Calculated properties

## Cs3Ta2AsS11 in P21/c
r²SCAN+rVV10 results
unit cell volume: 1916 Å³
number of atoms in the cell: 68
volume per atom: 28.18 Å³

## In₄GaBP₆ in C222
r2SCAN meta-GGA results
unit cell volume (Z = 2): 528.6 Å³

## Ta₂RuSi₂ in P4/mbm
r2SCAN meta-GGA results
unit cell volume (Z = 2): 149.7 Å³

## NaLi₃WO₅ in P2₁
r2SCAN meta-GGA results
unit cell volume (Z = 2): 201.4 Å³

## NbSi in P2₁3
WC results
unit cell volume (8 atoms): 126.4 Å³

## CrPdAu₆ in C2/m
r2SCAN meta-GGA results
unit cell volume (16 atoms): 271.2 Å³

## CsFeSiO₄ in F4̄3m
r²SCAN+U results
unit cell volume (28 atoms): 518.3 Å³

## ZnTa₂N₄ in Fd3̄m
HSE06 hybrid DFT results
unit cell volume (Z = 8): 665.3 Å³

## MgAs₄S₈ in P1̄
r²SCAN+D3(BJ) results
unit cell volume: 292.2 Å³
number of formula units Z: 1

## Ca₅Bi₂O₂ in P4/mmm
SevenNet-0 (machine-learned potential) results
unit cell volume (Z = 1): 223.5 Å³
volume per atom: 24.84 Å³

## CaV₃Rh₄O₁₂ in Im3̄
PBE+U results
unit cell volume (40 atoms): 438.4 Å³

## Fe₃NiB₄ in Pm
GGA-PBEsol results
unit cell volume: 61.66 Å³
number of atoms in the cell: 8
volume per atom: 7.707 Å³

## BaSrTi₂O₆ in P4/mmm
r2SCAN meta-GGA results
unit cell volume: 123.4 Å³
number of atoms in the cell: 10

## Al₂O₃ in Pnma
rigid-ion Morse (force field) results
remark: doubtful: it relaxed to a cell whose proportions differ from the given one's by over 8%
unit cell volume (20 atoms): 183.1 Å³

## CdIn₂SnAs₄ in I4̄2m
HSE06 hybrid DFT results
unit cell volume (16 atoms): 453.8 Å³
volume per atom: 28.37 Å³

## BaTeBr₆ in C2/m
PET-MAD-S 1.6 (machine-learned potential) results
unit cell volume: 579.3 Å³
number of atoms in the cell: 16

## ZnTiH₆ in Imma
GGA-PBE results
unit cell volume: 295.6 Å³
number of atoms in the cell: 32

## PtCoMn4 in P21/m
PET-OMat-S (machine-learned potential) results
unit cell volume (12 atoms): 150.1 Å³

## α-Ti₂O₃
r2SCAN meta-GGA results
unit cell volume (hexagonal axes): 309.3 Å³
number of atoms in the cell: 30

## ScRuRhSi₂ in I4̄m2
r2SCAN meta-GGA results
unit cell volume: 155.3 Å³
number of formula units Z: 2

## CdMg3SeTe3 in Amm2
PBEsol+D3(BJ) results
unit cell volume (16 atoms): 489.8 Å³

## ZnTeO4 in P2/c
r²SCAN+D3(BJ)-ATM+SOC results
unit cell volume: 132.8 Å³
number of formula units Z: 2

## rock-salt CaSe
GGA-PBEsol results
unit cell volume (8 atoms): 202.9 Å³

## Ba₂YInSe₂S₃ in Cmc2₁
GGA-PBE results
unit cell volume (36 atoms): 1035 Å³